Simulation summary

| Crystal | Theory | Remark | Result |
|---|---|---|---|
| trigonal CaMg2As2 (0001) grown on hexagonal Na3P (10-10), coincidence cell 2 | r²SCAN+rVV10 with HSE06 band edges | - | valence offset (film less substrate) 0.188 eV; conduction offset (film less substrate) 0.872 eV |
| Fm-3m PbS(100) on P4/nmm BaHfN2(001) | r²SCAN+rVV10 with HSE06 band edges | - | valence offset (film less substrate) 0.83 eV |
| cubic ZnGa2O4 (100) grown on brownmillerite Ba2In2O5 (100) | r²SCAN+rVV10 with HSE06 band edges | - | valence offset (film less substrate) 0.11 eV; conduction offset (film less substrate) 2.35 eV |
| Ia-3 Lu2O3(100) on P4/nmm Ba2OTe(001) | r²SCAN+rVV10 with HSE06 band edges | - | valence offset (film less substrate) -1.89 eV; conduction offset (film less substrate) 1.41 eV |
| F-43m AlP(100) on F-43m CuCl(100), fit 2 | r²SCAN+rVV10 with dielectric-dependent hybrid r²SCAN band edges | this method missed its lab check | valence offset (film less substrate) -0.06 eV; conduction offset (film less substrate) -0.56 eV |
| PuBr3-type DyCl3 (010) grown on tetragonal Sr4P2O (101) | r²SCAN+rVV10 with HSE06 band edges | 4f levels left out | valence offset (film less substrate) -3.77 eV; conduction offset (film less substrate) -0.889 eV |
| C2/c Ta2O5(110) on Pnma MoO3(100) | r²SCAN+rVV10 with HSE06 band edges | - | valence offset (film less substrate) 2.30 eV; conduction offset (film less substrate) 3.78 eV |
| orthorhombic PbO (100) grown on aragonite-type NdBO3 (011) | r²SCAN+rVV10 with HSE06 band edges | 4f levels left out | valence offset (film less substrate) 0.728 eV; conduction offset (film less substrate) -2.80 eV |
| rhombohedral Bi2Te3 (0001) grown on tetragonal KInTe2 (100) | r²SCAN+rVV10 with HSE06 band edges | - | valence offset (film less substrate) 0.414 eV; conduction offset (film less substrate) -0.934 eV |
| P4/nmm AgLaOS(001) on R-3m CuGaO2(01-12) | r²SCAN+rVV10 with HSE06 band edges | - | valence offset (film less substrate) 0.788 eV; conduction offset (film less substrate) 0.741 eV |
| F-43m GaP(100) on Pca21 Bi2MoO6(100) | r²SCAN+rVV10 with HSE06 band edges | - | valence offset (film less substrate) 2.63 eV; conduction offset (film less substrate) 1.80 eV |
| orthorhombic PtO2 (010) grown on perovskite YCrO3 (001) | r²SCAN+rVV10 with HSE06 band edges | - | valence offset (film less substrate) 0.661 eV; conduction offset (film less substrate) -1.66 eV |
| orthorhombic Ag3PSe4 (010) grown on wurtz-stannite Cu2HgSiSe4 (010) | r²SCAN+rVV10 with HSE06 band edges | - | valence offset (film less substrate) -0.10 eV; conduction offset (film less substrate) 0.19 eV |
| 4H SiC (11-20) grown on palmierite-type Ba3P2O8 (0001) | r²SCAN+rVV10 with HSE06 band edges | - | valence offset (film less substrate) 3.38 eV; conduction offset (film less substrate) -0.54 eV |
| tetragonal MgH2 (110) grown on hexagonal WSe2 (0001) | r²SCAN+rVV10 with HSE06 band edges | - | valence offset (film less substrate) -2.18 eV; conduction offset (film less substrate) 1.29 eV |
| hexagonal BN (0001) grown on tetragonal Rb2CaH4 (001) | r²SCAN+rVV10 with HSE06 band edges | - | valence offset (film less substrate) -1.75 eV; conduction offset (film less substrate) -0.657 eV |
| antifluorite Na2O (111) grown on trigonal SrSb2O6 (11-20) | r²SCAN+rVV10 with HSE06 band edges | - | valence offset (film less substrate) 1.14 eV; conduction offset (film less substrate) -0.119 eV |
| cubic ScNiSb (110) grown on hexagonal ScAl3C3 (0001) | r²SCAN+rVV10 with HSE06 band edges | - | valence offset (film less substrate) 0.45 eV; conduction offset (film less substrate) 0.08 eV |
| Fm-3m BaO(100) on Pnma BaCl2(001) | r²SCAN+rVV10 with HSE06 band edges | - | valence offset (film less substrate) 1.98 eV; conduction offset (film less substrate) -1.05 eV |
| I4/mmm Ca4Sb2O(001) on P31c Si3N4(10-10) | r²SCAN+rVV10 with HSE06 band edges | - | valence offset (film less substrate) 2.28 eV; conduction offset (film less substrate) -2.50 eV |
| orthorhombic ScAlN2 (010) [wurtzite (10-10)] grown on cubic SrO (100) | r²SCAN+rVV10 with HSE06 band edges | - | valence offset (film less substrate) 2.06 eV; conduction offset (film less substrate) 1.49 eV |
| cubic InAs (110) grown on tetragonal CuInSe2 (110) | r²SCAN+rVV10 | - | valence offset (film less substrate) -0.12 eV |
| antifluorite Na2Te (110) grown on tetragonal CuInSe2 (110), coincidence cell 2 | r²SCAN+rVV10 with HSE06 band edges | - | valence offset (film less substrate) -0.568 eV; conduction offset (film less substrate) 1.41 eV |
| hexagonal YCuO2 (11-20) grown on tetragonal PrOI (001) | r²SCAN+rVV10 with HSE06 band edges | 4f levels left out | valence offset (film less substrate) 2.31 eV; conduction offset (film less substrate) 1.92 eV |
| cubic CaS (100) grown on defect chalcopyrite ZnAl2Se4 (001), coincidence cell 2 | r²SCAN+rVV10 with HSE06 band edges | - | valence offset (film less substrate) -0.839 eV; conduction offset (film less substrate) -0.672 eV |
| trigonal Ge2Sb2Te5 (0001) grown on cubic Cs2GeF6 (111) | r²SCAN+rVV10 with HSE06 band edges | - | valence offset (film less substrate) 5.36 eV; conduction offset (film less substrate) -3.10 eV |
| tetragonal GeO2 (110) grown on 2H-AgAlO2 (10-10) | r²SCAN+rVV10 with HSE06 band edges | - | valence offset (film less substrate) -2.87 eV; conduction offset (film less substrate) -2.00 eV |
| cubic RbBr (100) grown on tetragonal CuInSe2 (110), coincidence cell 2 | r²SCAN+rVV10 with HSE06 band edges | - | valence offset (film less substrate) -2.21 eV; conduction offset (film less substrate) 2.40 eV |
| F-43m CdSe(110) on P-4m2 Ga2AsP(112) [zincblende (110)] | r²SCAN+rVV10 with HSE06 band edges | - | valence offset (film less substrate) -0.83 eV; conduction offset (film less substrate) -1.20 eV |
| tetragonal InGaAs2 (112) [zincblende (110)] grown on tetragonal ZnSnAs2 (110), coincidence cell 2 | r²SCAN+rVV10 with dielectric-dependent hybrid r²SCAN band edges | not checked against measurements | valence offset (film less substrate) -0.02 eV; conduction offset (film less substrate) -0.06 eV |
| vacancy-ordered double perovskite Cs2ZrCl6 (110) grown on tetragonal CuGaS2 (110) | r²SCAN+rVV10 with HSE06 band edges | - | valence offset (film less substrate) -3.12 eV; conduction offset (film less substrate) -0.382 eV |
| δ-ZnCl2 (010) grown on zinc-blende ZnTe (110) | r²SCAN+rVV10 with HSE06 band edges | - | valence offset (film less substrate) -2.50 eV; conduction offset (film less substrate) 1.03 eV |